| formula | symmetry | system | method | remark | result |
|---|---|---|---|---|---|
| olivine-type Mg2SiS4 | Pnma | Ni on Mg's site, site 4a at 0 0 0 | r2SCAN with HSE06 band edges | - | E_ZPL (hole capture, initial charge -1) 3.24 eV; reorganization energy for hole capture by the q = -1 defect 0.35 eV; mean phonon energy Eph for capture of a hole by the -1 charge state 46 meV; lower-bound Huang-Rhys factor for capture of a hole by the defect with charge -1 7.6; classical hole capture barrier (q = -1) 6.08 eV; PL peak position for radiative hole capture by the -1 charge state 2.90 eV |
| Ba4ZrTi3(BO3)8 | R-3c | - | r2SCAN+rVV10 | - | bulk modulus B0 107 GPa |
| C₁₅H₁₅Br₂NO₄ | P1̄, No. 2 | - | r2SCAN+rVV10 | - | 2p-projected electron count per C site in the occupied bands 2.7; barycentre of the filled part of the C 2p band referenced to the valence band edge Ev -5.07 eV; 1s-projected electron count per H site in the occupied bands 0.7; barycentre of the filled part of the H 1s band referenced to the valence band edge Ev -5.04 eV; 2p-projected electron count per O site in the occupied bands 4.4; barycentre of the filled part of the O 2p band referenced to the valence band edge Ev -4.03 eV |
| ZnMnCl₄ (zinc manganese chloride) | P2/m, No. 10 | - | r2SCAN+U+rVV10 | - | hole eff. mass (b direction) 1.2 mₑ; effective hole mass along the crystallographic c axis 19 mₑ |
| S₂SeY₂ | Immm, No. 71 | S-site As (As_S), 1 out of 14 | PET-OMat-S (machine-learned potential) | - | ΔE_sub 2.80 eV |
| YAsTe | Pnma | at 300 K | r2SCAN+rVV10 | - | lattice thermal conductivity κL in the a direction 5.3 W/(m K); κL along b 7.2 W/(m K); lattice thermal conductivity along [001] 4.2 W/(m K) |
| Sc5Sb3N | P63/mcm | - | DFT (r2SCAN) | - | hydrostatic bulk modulus 86.6 GPa |
| Pd-Cu compound Pd₂Cu₇ | P3̄1m, No. 162 | (112̄0) face, 4.5-Å-thick slab | hybrid DFT (HSE06) | doubtful: it includes the strain energy of another functional's geometry | γ_surf 1.45 J m⁻² |
| Al2GeSe | I-42d | - | PBEsol, with the gap widened to HSE06's | - | ε∞ (scissor-corrected to the HSE06 gap) 9.4; ε_static (Eg widened to the HSE06 value) 12.4 |
| Sc₄SeTe₅ | C2/m, No. 12 | - | r2SCAN+rVV10 | - | avg. Bader vol. (Sc) 11.7 Å3; avg. Bader vol. (Te) 41.2 Å3; avg. Bader vol. (Se) 31.8 Å3 |
| Pd₆AlGe (palladium aluminum germanide) | P4/mmm, No. 123 | - | DFT (r2SCAN) | - | formation energy -0.48 eV per atom |
| Pd₈ZnSi₂ (palladium zinc silicide) | C2/m, No. 12 | - | DFT (r2SCAN) | - | plasma frequency 4.75 eV; Fermi velocity vF (rms) 5.78 ×10⁵ m/s; product of resistivity and mean free path 13.3 ×10⁻¹⁶ Ω m²; min. plasma freq. 4.55 eV; maximum Drude plasma frequency 4.89 eV; ρλ product along the best axis 12.8 ×10⁻¹⁶ Ω m² |
| Sc-Pt-Zn compound ScPt₂Zn₂ | P2₁/m, No. 11 | - | DFT (r2SCAN) | - | bulk resistivity times mean free path along the axis where the product is largest 20.0 ×10⁻¹⁶ Ω m² |
| FeGaGe₂ (iron gallium germanide) | I4/mmm, No. 139 | non-spin-polarized | DFT (r2SCAN) | - | formation energy 0.13 eV per atom |
| AgAl₃As₂Se₂ | P4̄m2, No. 115 | - | full matrix elements in PBEsol, on HSE06's bands | - | μh from full matrix elements 59 cm² V⁻¹ s⁻¹ |
| In5AlP4Sb2 | P3m1 | - | PET-OMat-S (machine-learned potential) | - | wavenumber of the lowest-lying optical phonon at the Brillouin zone centre (negative if imaginary) 24.24 cm-1 |
| Tutton salt K₂Zn(SeO₄)₂·6H₂O | - | - | DFT (r2SCAN) | - | shear elastic modulus 11.1 GPa; Young's modulus of elasticity 29.4 GPa; Poisson ratio (ν) 0.32; density 2.61 g/cm³; hydrostatic bulk modulus 26.7 GPa; universal elastic anisotropy index 0.47 |
| VTaC₂ (vanadium tantalum carbide) | R3̄m, No. 166 | - | DFT (r2SCAN) | - | volume per atom 10.1 A^3/atom |
| Gd-Fe-Co compound Gd₂FeCo₂ | Immm, No. 71 | - | DFT (r2SCAN) | - | absorption cross section per unit volume of a small sphere in water from 400 to 700 nm 15 μm²/μm³; absorption cross section per unit volume of a small sphere in water from 700 to 1350 nm 5.4 μm²/μm³ |
| SSe₃Y₄ | Pm3̄m, No. 221 | - | DFT (r2SCAN) | - | calculated electronic band gap 0.00 eV |
| Ga2Sn3 | R-3c | - | DFT (r2SCAN) | - | CIELAB lightness L* 93; CIELAB red-green coordinate a* 1; b* value -1; C* (CIELAB color) 1 |
| Ag2PbCl4 | C2/m | - | MS0 | - | formation energy -0.74 eV per atom |
| Ca₂ScSe₃ (calcium scandium selenide) | Fddd, No. 70 | - | DFT (r2SCAN) | - | average QTAIM charge of Ca 1.44 e; average QTAIM charge of Sc 1.68 e; average QTAIM charge of Se -1.52 e |
| SrB2TeO6 | R-3 | - | DFT (r2SCAN) | - | effective mass of conduction electrons within the a–b plane 0.79 mₑ; me* along c 1.8 mₑ |